Simulation summary

crystal; symmetry; functional; total magnetic moment per atom [Bohr magnetons per atom]
EuAg4In8; I4/mmm; r²SCAN; 0.0
Sn3Pt2NiYGd2; Amm2; r²SCAN; 0.0
LaV(PO4)2; C2; r²SCAN+U; 0.0
Na2Al2O7B2; P-31c; HSE; 0.0